Computed values

Compound; Space group; Case; Functional; Lowest empty surface level below the bottom of the conduction band [eV]; Mean tensile surface stress (τ11 + τ22)/2 [N/m]
GdNaO2(100) surface; I4_1/amd; top layer GdNaO2, then GdNaO2; r2SCAN; 0.76; 1.5
barium hexahydroxocuprate(II); P2_1/c; (010) surface, top layer H, then half a layer of O4H2 and BaH; r2SCAN; 0.97; 0.3